{"formula": "AlPt₄Y₂Si₃", "sg": "P4̄m2", "case": "(112)-oriented surface", "xc": "r2SCAN meta-GGA", "adsorption energy of the undissociated H₂S molecule with the r²SCAN meta-GGA [eV]": -0.73}
{"formula": "tetragonal SnO₂(100) covered by hexagonal AuSn(101̄1), lattice match 2", "xc": "r²SCAN+rVV10 with HSE06 band edges", "remark": "this method failed a lab check: a barrier's change between two metals on one substrate", "n-type barrier height [eV]": -0.368, "p-type barrier height [eV]": 3.22}
{"formula": "AlTa₂Hf₂C₃", "sg": "P6₃/mmc", "xc": "r2SCAN meta-GGA", "main component V_zz of the EFG tensor at Hf [×10²¹ V/m²]": 1.74, "η_Q(Hf)": 0.00, "modulus of the hafnium nuclear quadrupole coupling e²Qq/h [MHz]": 142, "highest Hf NQR frequency [MHz]": 30.4, "main component V_zz of the EFG tensor at Ta [×10²¹ V/m²]": 8.53, "η_Q(Ta)": 0.00}
{"formula": "CrMg₂N₃", "sg": "Cmc2₁", "xc": "r2SCAN meta-GGA", "rms displacement of Mg along the a axis at 298 K [Å]": 0.073, "square root of the b-axis mean-square displacement of Mg at 298 K [Å]": 0.074, "u_rms,∥c(Mg, 298 K) [Å]": 0.096, "rms displacement of Cr along the a axis at 298 K [Å]": 0.056, "square root of the b-axis mean-square displacement of Cr at 298 K [Å]": 0.057, "u_rms,∥c(Cr, 298 K) [Å]": 0.063}
{"formula": "RhInBi₂O₆", "sg": "P2₁/c", "xc": "r2SCAN meta-GGA", "VB1–VB2 splitting [eV]": 0.00}
{"formula": "TcUCr₂O₈", "sg": "Cmmm", "xc": "r²SCAN+U", "size of the spin moment per chromium atom with spin-orbit interaction included [Bohr magnetons]": 2.41, "size of the spin moment per technetium atom with spin-orbit interaction included [Bohr magnetons]": 0.65}
{"formula": "Al₁₃Ga₈Mg₂Sr₈Li₈SiN₃₁", "sg": "P1", "xc": "r2SCAN meta-GGA", "E_hull (compound itself excluded from the hull) [meV atom⁻¹]": 40}
{"formula": "CdSO₄·H₂O", "sg": "P2₁/c", "case": "carbon dopant on an oxygen site, Wyckoff 4e, fractional coordinates (0.11, 0.74, 0.61), defect formation energy minimized over allowed chemical potentials", "xc": "r²SCAN with HSE06 band edges", "defect formation energy at mid-gap [eV]": 4.54}
{"formula": "C₄H₈GeO₈", "sg": "P2₁/c", "xc": "r²SCAN+rVV10", "shear elastic modulus [GPa]": 15.0, "elastic modulus [GPa]": 37.5, "Poisson ratio": 0.25, "crystal density [g cm⁻³]": 2.38, "bulk modulus [GPa]": 23.3, "universal anisotropy index A^U": 1.1}
{"formula": "In₃Ti₁₂Sb", "sg": "Pmmm", "xc": "r2SCAN meta-GGA", "Fermi-level density of states g(E_F) in the presence of SOC [per eV per atom]": 0.96}
{"formula": "BaSr2Cr2O8", "sg": "C2", "xc": "r²SCAN+U shifted to the HSE06 gap", "calculated absorption onset relative to the band gap [eV]": 0.03, "direct absorption edge (α = 10 μm⁻¹) [eV]": 2.43, "direct absorption coefficient at 589 nm [per μm]": 0.00, "ideal solar cell efficiency η (thickness L = 0.5 μm, direct absorption) [%]": 11.0}
{"formula": "ZnTi₂N MAX phase", "case": "under uniaxial strain of -2.4% in the [11̄00] direction", "xc": "HSE06 hybrid DFT", "calculated electronic band gap [eV]": 0.00}
{"formula": "MnSrSi", "sg": "P4/nmm", "xc": "r²SCAN+rVV10", "shortest Mn–Si distance [Å]": 2.60, "shortest Sr–Si distance [Å]": 3.22}
{"formula": "molysite (iron trichloride)", "sg": "R3̄", "case": "(101̄4)-oriented surface, top layer Cl, then FeCl₂", "xc": "r²SCAN+U+rVV10", "energy of filled surface states above the top of the valence band [eV]": 0.19, "mean tensile surface stress (τ_11 + τ_22)/2 [N/m]": -0.1}
{"formula": "Heusler SnTiRu₂", "sg": "Fm3̄m", "case": "hole self-trapping", "xc": "r2SCAN meta-GGA", "remark": "no self-trapped carrier was found", "self-trapping energy E_ST [eV]": 0.00}
{"formula": "Sr4AsNTe", "sg": "Cmcm", "case": "holes", "xc": "HSE06 + SOC", "(PF/τ)_max (300 K) [×10¹⁰ W/(m K² s)]": 7.1, "(PF/τ)_max (600 K) [×10¹⁰ W/(m K² s)]": 21, "(PF/τ)_max (900 K) [×10¹⁰ W/(m K² s)]": 37}
{"formula": "LaPt2Cu3", "sg": "Cmmm", "case": "(001) surface, ending in half a plane of LaCu2 over Pt2Cu", "xc": "r2SCAN meta-GGA", "specific surface energy [J/m^2]": 1.77}
{"formula": "PdNi₂", "sg": "P2/m", "xc": "EAM (force field)", "cell volume per atom [A^3/atom]": 12.4}
{"formula": "KNbTeO6", "sg": "Ima2", "xc": "r²SCAN shifted to the HSE06 gap", "index of refraction along a at a wavelength of 589 nm": 1.89, "real part of the refractive index for E ∥ b at 589 nm": 1.93, "RI at 589 nm (along c)": 1.99}
{"formula": "amorphous Al₅₀N₅₀ (at.%)", "case": "gold dopant on an aluminum site, avg. over sites", "xc": "HSE06 hybrid DFT", "remark": "this method missed its lab check in oxides; a learned potential made the glass", "vertical charge transition level above the VBM, charge -1 to -2 [eV]": 2.70, "-1 → -2 charge transition level below the conduction band bottom, atoms fixed in the relaxed structure of charge state -1 [eV]": 0.84, "vertical charge transition level above the VBM, charge -2 to -1 [eV]": 1.11, "-2 → -1 charge transition level below the conduction band bottom, atoms fixed in the relaxed structure of charge state -2 [eV]": 2.43}
{"formula": "Co₃NiMgO₈", "sg": "R3̄m", "case": "T = 600 K", "xc": "r²SCAN+U", "median group velocity of heat-carrying phonons along the direction of lowest thermal conductivity [km s⁻¹]": 2.5, "median relaxation time τ of the heat carriers in the most thermally resistive direction [ps]": 8.2}
{"formula": "SnAg₂BaTeS₃", "sg": "P1", "xc": "r²SCAN+rVV10", "elastic stiffness C11 [GPa]": 47.6, "elastic stiffness C12 [GPa]": 25.7, "elastic stiffness C13 [GPa]": 20.8, "elastic stiffness C22 [GPa]": 46.6, "elastic stiffness C23 [GPa]": 27.6, "elastic stiffness C33 [GPa]": 61.1}
{"formula": "Co₂BaF₆", "sg": "P3̄1m", "xc": "r2SCAN meta-GGA", "cell volume per atom [A^3/atom]": 15.6}
{"formula": "MnFe3Si4", "sg": "R3", "case": "+1.6% biaxial strain in the (0001) plane", "xc": "DFT (PBEsol)", "unit cell dimension a [Å]": 6.371, "lattice constant c [Å]": 7.623, "crystal density [g cm⁻³]": 6.225, "⟨d_NN⟩ [Å]": 2.281, "minimum first-shell distance around Fe [Å]": 2.286, "largest Fe–ligand distance in the first coordination shell [Å]": 2.793}